formula  symmetry  case  theory  remark  result
hexagonal sodium tantalum selenide (NaTaSe2)  P63/mmc  -  QSGW with the vertex  -  vertex-corrected QSGW band gap 1.11 eV; vertex-corrected QSGW direct band gap 1.81 eV
2H-tungsten diselenide  -  phosphorus incorporated on the tungsten sublattice (PW)  r2SCAN+rVV10 with HSE06 band edges  further charges may be stable  ε(0/-) − E_v 0.51 eV; E_c − ε(0/-) 0.99 eV
monoclinic NaAgAs2O6  C2/c  -  DFT-r2SCAN  -  avg. Bader vol. (Na) 7.8 Å3; avg. Bader vol. (Ag) 19.6 Å3; avg. Bader vol. (As) 8.2 Å3; avg. Bader vol. (O) 15.5 Å3
monoclinic mercury indium telluride (Hg4In5Te)  C2/m  -  r2SCAN+rVV10, from the Fermi surface  -  mean plasma frequency 6.17 eV